Calculated properties

Co₂Ti₃W(PO₄)₆ (R3); r2SCAN+U; K/G: 2.50; longitudinal sound velocity vL: 7.41 km s⁻¹; transverse acoustic velocity: 3.79 km s⁻¹; mean sound velocity vm: 4.24 km s⁻¹; θD: 546 K; minimum lattice thermal conductivity κ_min: 1.6 W/mK
Sc₂NiSi₃ (Fmmm); DFT-r2SCAN (remark: metallic, and in good metals electrons carry most of the heat); K/G: 1.55; longitudinal sound velocity vL: 7.43 km s⁻¹; transverse acoustic velocity: 4.37 km s⁻¹; mean sound velocity vm: 4.84 km s⁻¹; θD: 570 K; minimum lattice thermal conductivity κ_min: 1.4 W/mK
SrCu3S3 (P63/m); DFT-r2SCAN (remark: metallic, and in good metals electrons carry most of the heat); K/G: 3.83; longitudinal sound velocity vL: 3.78 km s⁻¹; transverse acoustic velocity: 1.66 km s⁻¹; mean sound velocity vm: 1.88 km s⁻¹; θD: 202 K; minimum lattice thermal conductivity κ_min: 0.52 W/mK
BiN₂F₃ (P2₁/m); r2SCAN+rVV10; K/G: 1.74; longitudinal sound velocity vL: 2.13 km s⁻¹; transverse acoustic velocity: 1.21 km s⁻¹; mean sound velocity vm: 1.35 km s⁻¹; θD: 155 K; minimum lattice thermal conductivity κ_min: 0.38 W/mK
C₈H₁₀N₁₄O₄ (P-1); r2SCAN+rVV10; K/G: 2.16; longitudinal sound velocity vL: 4.04 km s⁻¹; transverse acoustic velocity: 2.16 km s⁻¹; mean sound velocity vm: 2.41 km s⁻¹; θD: 340 K; minimum lattice thermal conductivity κ_min: 1.0 W/mK
AgNb₄S₈ (R3m); r2SCAN+rVV10 (remark: metallic, and in good metals electrons carry most of the heat); K/G: 1.73; longitudinal sound velocity vL: 4.55 km s⁻¹; transverse acoustic velocity: 2.60 km s⁻¹; mean sound velocity vm: 2.89 km s⁻¹; θD: 322 K; minimum lattice thermal conductivity κ_min: 0.76 W/mK
Tl₂MnSnTe₄ (I-42m); r2SCAN+rVV10; K/G: 1.83; longitudinal sound velocity vL: 2.57 km s⁻¹; transverse acoustic velocity: 1.44 km s⁻¹; mean sound velocity vm: 1.61 km s⁻¹; θD: 150 K; minimum lattice thermal conductivity κ_min: 0.30 W/mK
CrMo₂Se₄S₂ (Pc); r2SCAN+rVV10 (remark: metallic, and in good metals electrons carry most of the heat); K/G: 1.50; longitudinal sound velocity vL: 3.95 km s⁻¹; transverse acoustic velocity: 2.35 km s⁻¹; mean sound velocity vm: 2.60 km s⁻¹; θD: 288 K; minimum lattice thermal conductivity κ_min: 0.67 W/mK
Mg3(BO3)F3 (P63/m); DFT-r2SCAN; K/G: 1.74; longitudinal sound velocity vL: 8.27 km s⁻¹; transverse acoustic velocity: 4.72 km s⁻¹; mean sound velocity vm: 5.24 km s⁻¹; θD: 716 K; minimum lattice thermal conductivity κ_min: 2.1 W/mK
LaNiN₃ (C2/m); DFT-r2SCAN; K/G: 3.15; longitudinal sound velocity vL: 4.44 km s⁻¹; transverse acoustic velocity: 2.10 km s⁻¹; mean sound velocity vm: 2.36 km s⁻¹; θD: 279 K; minimum lattice thermal conductivity κ_min: 0.76 W/mK
ScCrMn (I2₁2₁2₁); DFT-r2SCAN (remark: metallic, and in good metals electrons carry most of the heat); K/G: 1.56; longitudinal sound velocity vL: 4.97 km s⁻¹; transverse acoustic velocity: 2.93 km s⁻¹; mean sound velocity vm: 3.24 km s⁻¹; θD: 369 K; minimum lattice thermal conductivity κ_min: 0.88 W/mK
ZrNb₂Al₂ (P4/mbm); DFT-r2SCAN (remark: metallic, and in good metals electrons carry most of the heat); K/G: 1.49; longitudinal sound velocity vL: 6.72 km s⁻¹; transverse acoustic velocity: 4.00 km s⁻¹; mean sound velocity vm: 4.43 km s⁻¹; θD: 502 K; minimum lattice thermal conductivity κ_min: 1.2 W/mK